Computed values

Formula & Space group & Case & Functional & Remark & Result & lab value \\
\hline
manganese sulfide MnS2 & P42/nmc & - & r2SCAN+rVV10 & - & volumetric mass density 3.15 g cm⁻³; energy above the convex hull of competing phases 427 meV per atom; cohesive energy Ec 3.58 eV per atom; density of states at the Fermi level 0.46 per eV per atom & MnS2 (cubic, Pa-3): density 3.463 g/cm³ \\
β-B2O3 & - & N(O) center, at (0.21, 0.13, 0.35) on the 8b Wyckoff position & r2SCAN with HSE06 band edges & further charges may be stable & ZPL position for electron capture by a center of charge 0 7.44 eV; relaxation energy E_rel (electron capture, initial charge 0) 1.34 eV; mean phonon energy of the q → q − 1 electron-capture transition with q = 0 138 meV; lower-bound Huang-Rhys factor for capture of an electron by the defect with charge 0 9.7; classical barrier for electron capture by multiphonon emission at a center of charge 0 6.92 eV; emission maximum assuming radiative electron capture by a center of charge 0 6.10 eV & - \\